First-principles data

Q: What does RPBE give for the (10-12) surface of LaPdP in P63/mmc?
A: The hydrogen adsorption energy calculated with the RPBE functional is -0.50 eV, the chlorine adsorption energy calculated with the RPBE functional is -2.24 eV and the RPBE adsorption energy difference E<sub>ads</sub>(H) − E<sub>ads</sub>(Cl) is 1.74 eV.